DFT results

compound & space group & theory & bare plasma frequency ω$_{pl}$ [eV] & r.m.s. Fermi speed [×10⁵ m/s] & resistivity–mean free path product (ρλ) [×10⁻¹⁶ Ω m²] & smallest intraband plasma frequency [eV] & ω$_{p}$,max [eV] & product of resistivity and electron mean free path along the most favourable axis [×10⁻¹⁶ Ω m²] \\
\hline
Ni9Zn2Sn & P4/mmm & DFT (r2SCAN) & 3.91 & 3.19 & 12.7 & 3.36 & 4.16 & 11.0 \\
GaAu$_{2}$Cu$_{5}$ & I4/mmm & DFT (r2SCAN) & 7.83 & 10.6 & 8.59 & 7.68 & 7.91 & 8.25 \\
Ga$_{2}$ZnRu$_{4}$Sc & P4/mmm & DFT (r2SCAN) & 5.02 & 4.23 & 9.00 & 4.64 & 5.20 & 8.31 \\
SrBa$_{2}$SbN & P4/mmm & r²SCAN+rVV10 & 0.37 & 2.07 & 813 & 0.37 & 0.38 & 777 \\